Simulation summary

crystal  symmetry  theory  result
hexagonal Pb1 S2 Ta1  P6$_3$/mmc, no. 194  DFT-r2SCAN  shear modulus 28.3 GPa; Young's modulus 75.7 GPa; Poisson ratio 0.34; density 8.56 g/cm³; hydrostatic bulk modulus 77.7 GPa; universal anisotropy index 9.4
rhombohedral Ba1 In1 Pd1 Zn1  R3m, no. 160  DFT-r2SCAN  formation energy -0.53 eV per atom
triclinic C$_{18}$H$_{13}$BrS  P$\bar{1}$, no. 2  r2SCAN+rVV10 shifted to the HSE06 gap  refractive index at 589 nm (at 4° from a) 1.81; refractive index at 589 nm (at 40° from c) 2.00; refractive index at 589 nm (at 48° from b) 2.16
NbSb2  C2/m  DFT-r2SCAN  elastic constant (C46) 9.6 GPa